Calculated properties

- monoclinic Co₃RhSb₄ (P2/m): HSE calculated band gap 0.00 eV
- orthorhombic HgZnS₂ (Pmc2₁): r²SCAN rms displacement along one axis at 298 K (Hg) 0.162 Å, rms displacement along one axis at 298 K (Zn) 0.126 Å, rms displacement along one axis at 298 K (S) 0.117 Å
- trigonal KSrCeCl₆ (P3̄1c): r2SCAN+U volume 34.5 Å³ per atom
- PtTe (R-3m): r2SCAN+rVV10 energy of formation -0.37 eV per atom
- orthorhombic Na₃LiDy₄Pd₂₄O₃₂ (Imm2): r²SCAN volume 11.9 Å³ per atom
- Sr4BiSbO (I4mm), holes: HSE06 + spin-orbit coupling Seebeck coefficient at 600 K (doping 1e+18 per cm³) 502 μV/K, Seebeck coefficient at 600 K (doping 1e+19 per cm³) 308 μV/K, Seebeck coefficient at 600 K (doping 1e+20 per cm³) 142 μV/K, Seebeck coefficient at 600 K (doping 1e+21 per cm³) 39 μV/K
- cubic cadmium polonide (CdPo) (F4̄3m), holes: HSE06 + spin-orbit coupling Seebeck coefficient at 600 K (doping 1e+18 per cm³) -45 μV/K, Seebeck coefficient at 600 K (doping 1e+19 per cm³) 53 μV/K, Seebeck coefficient at 600 K (doping 1e+20 per cm³) 136 μV/K
- monoclinic Zr₆Al₂GaC₃ (C2/m), -2% biaxial strain in the (001) plane: GGA-PBEsol density of states within about 0.4 eV of the Fermi level 0.444 states/eV per atom, energy relative to the unstrained cell 12.51 meV/atom, mean in-plane stress, positive in tension -5.956 GPa
- monoclinic titanium(III) oxyfluoride (TiOF) (P2/m): r2SCAN+U shear modulus 78.1 GPa, Young's modulus 204 GPa, Poisson ratio 0.31, density 4.13 g/cm³, hydrostatic bulk modulus 175 GPa, universal anisotropy index 2.7 [observed: TiOF (rutile, P42/mnm): density = 4.22 g/cm³ (X-ray density, X-ray cell)]
- orthorhombic Pb₅CdSe₃Te₃ (Pmm2), Pb-site Au (site 3 of 5), 1 in 10: optPBE-vdW calculated widest gap near the Fermi level 0.294 eV, calculated gap between filled and empty levels 0.000 eV
- TiO2(B) (C2/m): r²SCAN energy above hull 0.0 meV/atom, cohesive energy 6.78 eV/atom, density 3.72 g/cm³ [observed: density = 3.73 g/cm³ (TiO2(B), monoclinic); TiO2 (phase not stated): cohesive energy = 1916 kJ/mol, or 6.6193 eV per atom (atomization enthalpy from thermochemical formation enthalpies)]
- rhombohedral Bi₂TeS₂ (R3m), holes: HSE06 + spin-orbit coupling highest power factor over relaxation time (300 K) 8.2 ×10¹⁰ W/(m K² s), highest power factor over relaxation time (600 K) 25 ×10¹⁰ W/(m K² s), highest power factor over relaxation time (900 K) 50 ×10¹⁰ W/(m K² s)
- orthorhombic K₃Co₂Cl₂F₅ (Imm2): r2SCAN+U energy of formation -2.45 eV per atom
- tetragonal CaMgZn₂Al (I4̄m2): HSE lowest optical phonon at the zone centre (negative if imaginary) 103.4 cm⁻¹
- cubic LiCu₃ (Pm3̄m): GGA-PBEsol lowest optical phonon at the zone centre (negative if imaginary) 174.3 cm⁻¹
- tetragonal Cu₄TiS₄ (I4̄2m): r²SCAN largest Pockels coefficient 5.36 pm/V, largest n3r 148 pm/V, largest n3r over the permittivity along the field 14.7 pm/V
- LaNi2RuB (P4/mmm): r²SCAN volume 14.1 Å³ per atom
- Ag2MnGaS4 (I-4): r²SCAN electrons per atom (filled shells, Ag 4d) 9.8, band centre from the Fermi level (filled shells, Ag 4d) -3.39 eV, electrons per atom (filled shells, Mn 3d) 5.3, band centre from the Fermi level (filled shells, Mn 3d) -2.85 eV, electrons per atom (filled shells, Ga 4s) 1.0, band centre from the Fermi level (filled shells, Ga 4s) -8.43 eV
- tetragonal FePd₆Au (P4/mmm): r²SCAN volume 15.0 Å³ per atom
- tetragonal LaYNi₂B₂N₂ (P4mm): r²SCAN nearest neighbours (B–N) 1.45 Å, nearest neighbours (Ni–B) 2.12 Å, nearest neighbours (Y–N) 2.44 Å, nearest neighbours (La–N) 2.49 Å
- rhombohedral Y₃Mn₂Sb₃O₁₄ (R3̄m): r2SCAN+U shifted to the HSE06 gap refractive index at 589 nm (across c) 1.98, refractive index at 589 nm (along c) 1.99
- orthorhombic Hg₃Se₂Te (Pmm2): Stillinger-Weber (force field) volume 29.9 Å³ per atom
- triclinic Zr₃V₄Fe₂ (P1̄): r²SCAN energy of formation -0.07 eV per atom
- monoclinic AgHg₄F₁₀ (C2/m): r²SCAN electron density of states mass 4.6 m_e, effective density of conduction states at 300 K 2.5e+20 per cm³, distance to the next conduction band of its spin 0.23 eV, hole mass 4.4 m_e, hole density of states mass 7.2 m_e, effective density of valence states at 300 K 4.9e+20 per cm³
- monoclinic FeCoPd₂ (Cm): r²SCAN plasma frequency 5.91 eV, rms Fermi velocity 6.03 ×10⁵ m/s, resistivity times mean free path 11.0 ×10⁻¹⁶ Ω m², lowest plasma frequency 5.44 eV, highest plasma frequency 6.42 eV, resistivity times mean free path along best axis 8.19 ×10⁻¹⁶ Ω m²
- Mg15ZnO16 (P4/mmm), neutral Zn vacancy, Zn-rich: r²SCAN unrelaxed formation energy 7.21 eV
- trigonal AgMnVCl₆ (P3̄1c): r2SCAN+U shifted to the HSE06 gap refractive index at 589 nm (across c) 2.03, refractive index at 589 nm (along c) 2.00
- trigonal Ca₃P₆O₆N₈ (P3̄), electrons: r2SCAN + spin-orbit coupling Seebeck coefficient at 900 K (doping 1e+18 per cm³) -690 μV/K, Seebeck coefficient at 900 K (doping 1e+19 per cm³) -492 μV/K, Seebeck coefficient at 900 K (doping 1e+20 per cm³) -299 μV/K, Seebeck coefficient at 900 K (doping 1e+21 per cm³) -126 μV/K
- P4/nmm Ba2OTe(001) on Pnma ScAlO3(100): r2SCAN+rVV10 work of separation 0.573 J/m², shortest distance across 2.85 Å, interface dipole -0.480 eV
- orthorhombic CaCoZn₃ (Cmcm): r²SCAN log moment slope with log volume 0.50, hydrostatic bulk modulus 67.2 GPa
- monoclinic In₃Ga₂Bi₄ (C2/m): r2SCAN+rVV10 states at the Fermi level per eV per atom of its element (In 5s) 0.13, states at the Fermi level per eV per atom of its element (In 5p) 0.26, states at the Fermi level per eV per atom of its element (Ga 4s) 0.13, states at the Fermi level per eV per atom of its element (Ga 4p) 0.20, states at the Fermi level per eV per atom of its element (Bi 6s) 0.036, states at the Fermi level per eV per atom of its element (Bi 6p) 0.45
- interface between WN and GaP(100): r2SCAN with HSE06 band edges (remark: this method failed its lab check) electron barrier 0.60 eV, hole barrier 1.63 eV